DFT results

Ca₃Re₂N₆ [I4/mmm] was studied in PBEsol, where its calculated band gap equals 0.0 eV.

CaIn₂P₂ [P6₃/mmc] was studied in GW (G0W0 from r2SCAN), where its calculated band gap equals 1.3 eV.

Within r2SCAN+D4, RhO(OH) [R3m] is found to have a calculated band gap of 1.6 eV.

SrMg₅N₄ [P3̄m1] was studied in HSE06, where its calculated band gap equals 2.7 eV.